Calculated properties

Within r²SCAN+rVV10, the P6₃/mmc Cd (10-11)/Fm-3m CoO (100) interface (remark: this method failed a lab check: work of separation) is found to have a work of separation of 0.98 J/m².

Within r²SCAN+rVV10, the Pm-3m Ti₃InN (111)/Fm-3m PaN (111) interface is found to have a work of separation of 3.60 J/m², a shortest distance across of 2.46 Å and a contact potential of 1.59 eV.